Simulation summary

[HSE06] Pt2Ba3O7 in Cc: size of the largest magnetic moment inside any platinum atomic sphere = 0.33 μB, size of the largest magnetic moment inside any oxygen atomic sphere = 0.29 μB
[r²SCAN] Rh2Cr2C in R-3m (remark: metallic, and in good metals electrons carry most of the heat): Pugh's ratio B/G = 1.62, longitudinal sound velocity = 6.72 km s⁻¹, sound velocity v_T (shear mode) = 3.92 km s⁻¹, average elastic wave velocity v_m = 4.34 km s⁻¹, Debye temperature θ_D = 576 K, minimal lattice thermal conductivity (k_min) = 1.6 W/(m K)
[r2SCAN+SOC] Sn2Sb2Te4S in P-3m1 (remark: The undoped crystal's own electrons and holes change the coefficient by 10 μV/K or more up to 10¹⁸ per cm³ at 300 K, up to 10¹⁹ at 600 K and up to 10²⁰ at 900 K, and the second set's often at heavier doping and lower temperature too. Those values hang on the gap, and on giving electrons and holes the same relaxation time. r2SCAN usually makes a gap too narrow. HSE06 gives these bands a gap of 0.11 eV): n_i at 300 K = 2.7e+17 cm⁻³, n_i at 600 K = 3.3e+18 cm⁻³, n_i at 900 K = 1.6e+19 cm⁻³
[r2SCANh] VCrO4 in Cc: calculated band gap = 1.81 eV [experimental value: VCrO4 (phase II): band gap = 2.6 eV]
[vdW-DF-cx] Sr(NO3)2 in Pa-3: modulus of elasticity in shear (isotropic) = 13.5 GPa, tensile modulus (isotropic) = 35.8 GPa, ν (polycrystalline) = 0.322, elastic stiffness constant C11 = 44.4 GPa, elastic stiffness constant C12 = 28.2 GPa, elastic stiffness constant C13 = 28.2 GPa [experimental value: shear modulus = 13.8 GPa (298 K, Hill average of single-crystal elastic constants), Young's modulus = 30.9 GPa (293 K, Hill average of single-crystal elastic constants), Poisson's ratio = 0.347 (293 K, Hill average of single-crystal elastic constants), C11 = 42.55 GPa (cubic, single crystal, 293 K), C12 = 29.21 GPa (cubic, single crystal, 293 K)]
[r2SCAN+rVV10] EuSr2I6 in C2/m: average atomic basin volume of strontium from Bader analysis = 20.4 Å^3, average atomic basin volume of europium from Bader analysis = 22.4 Å^3, average atomic basin volume of iodine from Bader analysis = 55.5 Å^3
[r²SCAN] Zr4Au3In in P4/mmm: bulk modulus B_0 = 116 GPa
[r2SCAN+SOC] Bi2Pt4Hf3Sb2 in I-42m (remark: The undoped crystal's own electrons and holes change the coefficient by 10 μV/K or more up to 10¹⁸ per cm³ at 600 K and up to 10¹⁹ at 900 K, and the second set's often at heavier doping and lower temperature too. Those values, of which some even have their sign reversed, hang on the gap, and on giving electrons and holes the same relaxation time. HSE06 gives these bands a gap of 0.71 eV): a-axis electrical conductivity per relaxation time σ/τ of the undoped material at 300 K = 8.2e-05 ×10¹⁸ per Ω m s, a-axis electrical conductivity per relaxation time σ/τ of the undoped material at 600 K = 0.044 ×10¹⁸ per Ω m s, a-axis electrical conductivity per relaxation time σ/τ of the undoped material at 900 K = 0.44 ×10¹⁸ per Ω m s, undoped electrical conductivity over relaxation time along the c axis at 300 K = 1.1e-05 ×10¹⁸ per Ω m s, undoped electrical conductivity over relaxation time along the c axis at 600 K = 0.0068 ×10¹⁸ per Ω m s, undoped electrical conductivity over relaxation time along the c axis at 900 K = 0.085 ×10¹⁸ per Ω m s
[PBEsol+DMFT at 600 K with a fixed double counting] Nb4MnTe4 in P4/m, double counting: fixed, bands: pbesol, kelvin: 600: magnetic-ion character at the poorer band edge in DMFT, set to 0 if gapless or if a wide band determines the gap = 0.00 %
[r²SCAN] CrCoF6 in R-3 (remark: not the ground state; doubtful: the run may have ended in a false, metastable or unconverged electronic or spin state): lowest zone-center optical phonon frequency (negative if imaginary) = -100.6 cm⁻¹
[GGA-PBEsol] NiPd3Fe4 in I4/mmm: density of states within about 0.2 eV of the Fermi energy = 0.646 states/eV per atom, spin polarization near the Fermi level = -52.84 %, largest atomic spin magnetic moment = 2.817 μB
[r2SCAN+rVV10] Nb2CS2 in R-3m: unscreened Drude plasma frequency ħω_p = 3.97 eV, minimum unscreened plasma energy over polarizations = 1.76 eV, lowest plasmon frequency = 21.94 eV, solar absorptance of an opaque sample = 54 %, visible transmittance T_vis at a film thickness of 10 nm = 42 %, hyperbolic window width = 0.83 eV
[SevenNet-l3i5 (machine-learned potential)] HfZrTi2Ni2Ru2 in P-4m2: E_f = -0.53 eV per atom
[r²SCAN] Y2.167In3.833WO12 in R-3, disordered solid solution: enthalpy of mixing = 11.7 meV per atom, alloy interaction parameter = 0.160 eV per shared site, density ρ = 6.88 g/cc, excess volume relative to Vegard's law = 0.6 %
[r2SCAN+rVV10] Sc4CBr4Cl in C2/m: imaginary part of the interband dielectric function at 0.5 eV = 3.3, imaginary part of the interband dielectric function at 0.75 eV = 2.3, imaginary part of the interband dielectric function at 1 eV = 4.6, imaginary part of the interband dielectric function at 1.25 eV = 3.6, imaginary part of the interband dielectric function at 1.5 eV = 4.2, imaginary part of the interband dielectric function at 2 eV = 6.6
[r2SCAN+rVV10] CdS in P63mc, at 300 K: median MFP of heat-carrying phonons = 110 nm, median group velocity of heat-carrying phonons = 1.8 km s⁻¹, median τ of heat-carrying phonons = 52 ps
[r2SCAN+rVV10] C15H10MnO7 in C2/c: effective mass of holes at 5° to the a-axis = 14 m_e, effective hole mass parallel to b = 35 m_e, m_h at 5° to the (001) plane normal = 41 m_e
[r2SCAN+rVV10] BaC2S2O6F6 in C2/c: bulk modulus B_0 = 16 GPa
[MS-B86bl] Ti2Ni in I4/mmm: E_f = -0.31 eV per atom [experimental value: Ti2Ni (Fd-3m): formation enthalpy = -20 kcal/mol (298 K)]
[r²SCAN] VNi3S4 in P-43m: occupation n_3d per Ni atom = 8.7, DOS-weighted average of E − E_F over occupied Ni 3d states = -2.05 eV, occupation n_3d per V atom = 4.1, DOS-weighted average of E − E_F over occupied V 3d states = -2.93 eV, occupation n_3p per S atom = 4.6, DOS-weighted average of E − E_F over occupied S 3p states = -4.40 eV
[HSE06] Sc3Te2Se in P-3m1, -3% axial strain in the [0001] direction: density of states within about 0.2 eV of the Fermi energy = 0.547 states/eV per atom, E_strained − E_unstrained = 4.058 meV per atom, uniaxial tensile stress (negative in compression) = -1.920 GPa
[r2SCAN+rVV10] ordered AgTe0.5S0.5 in Cm: calculated smallest direct band-gap energy E_g,dir = 0.81 eV, calculated band gap with SOC = 0.00 eV
[r2SCAN+SOC] RhNi14V in Amm2: theoretical limit of the magnetic energy product (BH)_max = 66 kJ/m³, spin magnetisation = 0.57 T
[r²SCAN] InPd2Y2 in C2/c: Re ε_r at 633 nm wavelength = -8.2, optical dielectric constant (imaginary part, 633 nm) = 14
[HSE06] ReCO4N3H6 in P-1: calculated smallest direct band-gap energy E_g,dir = 5.05 eV, calculated band gap with SOC = 5.01 eV, calculated smallest direct gap including spin–orbit coupling (SOC) = 5.03 eV
[GGA-PBEsol] Co2Cr3SiC in Fd-3m, (311) slab: E_surf = 3.20 J/m^2
[r2SCAN with HSE06's shift] non-crystalline IGTO (In:Sn:Ga = 54:37:9) (remark: a learned potential made the glass): RI at 633 nm = 2.087
[MACE-MPA-0 (machine-learned potential)] AuTlI6 in C2/m: E_f = -0.38 eV per atom
[r2SCAN+U] NpCoCd2O6 in P2_1/c: energy above the ground-state hull = 28 meV per atom, density ρ = 8.30 g/cc
[GGA-PBEsol] Nb3SnPb2O9 in Cmmm: volume per atom = 13.1 Å³/atom
[r2SCAN+D4+SOC] Al5Ba5Si in P-6m2, neutral vacancy on the Al sublattice (3-fold site), supercell of 44 atoms (remark: doubtful): density of states within about 0.4 eV of the Fermi energy = 0.408 states/eV per atom
[r2SCAN with HSE06 band edges] Zr5Si3 on InP(001) (remark: this method failed a lab check: a barrier's change between two contacts on one III–V crystal; this method failed a lab check: a barrier's change between two nitrides or other such compounds on Si or Ge): electron barrier height = 0.33 eV, hole barrier height = 1.00 eV